Calculated properties

crystal; symmetry; functional; magnitude of the O quadrupole coupling constant [MHz]; highest NQR transition frequency for O [MHz]
SbOF3; Immm; r²SCAN+rVV10; 11.3; 3.36